First-principles data

Crystal; Space group; Theory; Unit-cell volume (12 atoms) [Å³]
TaNb5; Cmmm, orthorhombic; MACE-MPA-0 (machine-learned potential); 219.3